formula; space group; system; theory; remark; result; measured
PdSnF₆(101̄1) surface; R3̄; -; DFT-r2SCAN; -; surface energy 0.65 J/m^2; -
Zr₃NbZn₂; Cmmm; -; DFT-r2SCAN; -; cell volume per atom 19.1 A^3/atom; -
rhombohedral ZnCO₃ (101̄4) deposited on rhombohedral GaBO₃ (101̄4); -; -; r2SCAN+rVV10; -; "work of interfacial separation 1.63 J/m^2; shortest interatomic distance across the interface 2.06 Å; interface dipole Δ -0.574 eV"; -
PrIr₂B₂; Fddd; -; DFT-r2SCAN; -; "mean Bader effective charge Q_B of Pr 1.70 e; mean Bader effective charge Q_B of Ir -0.89 e; mean Bader effective charge Q_B of B 0.04 e"; -
ZnBeSe₂; Pmn2₁; -; DFT-r2SCAN; signs depend on the cell's orientation; "piezoelectric strain coefficient d15 2.7 pC/N; piezoelectric strain coefficient d24 -1.2 pC/N; piezoelectric strain coefficient d31 0.9 pC/N; piezoelectric strain coefficient d32 -1.0 pC/N; piezoelectric strain coefficient d33 0.0 pC/N"; -
antiperovskite La₃InO; -; ε_[110] = +2.25%, uniaxial; r2SCAN+D4; -; "density of states N(E) averaged over approximately E_F ± 0.2 eV 0.592 states/eV per atom; strain energy E_s 4.020 meV per atom; uniaxial stress (tension positive) 2.123 GPa"; -
Zr5Pt2In4; Pbam; (110) surface; DFT-r2SCAN; -; surface energy 1.59 J/m^2; -
FePtAl₂; Fm3̄m; -; DFT-r2SCAN; -; theoretical band gap 0.00 eV; -
ferric titanate; Cmc2₁; -; DFT-HSE06; -; theoretical band gap 3.69 eV; Fe2TiO5 (pseudobrookite, Cmcm): band gap 2.3 eV
9R-barium manganite; -; temperature: 300 K; r2SCAN+U; -; "intragrain lattice thermal conductivity along a for a grain size of 100 nm 3.9 W/(m K); phonon thermal conductivity in the b direction inside one 100 nm grain 3.9 W/(m K); intragrain lattice thermal conductivity along c for a grain size of 100 nm 5.2 W/(m K)"; -
ScNiPdPt; Pmmm; -; DFT-r2SCAN; -; formation energy -0.81 eV atom⁻¹; -
Ta3SiC; Cmcm; -; DFT-r2SCAN; -; "bare conduction-electron plasma energy E_p 3.93 eV; minimum unscreened ħω_p over polarizations 3.23 eV; lowest bulk plasmon energy 21.51 eV; percentage of solar radiation absorbed by an opaque slab 43 %; T_vis of a 10 nm film 24 %; hyperbolic bandwidth 0.00 eV"; -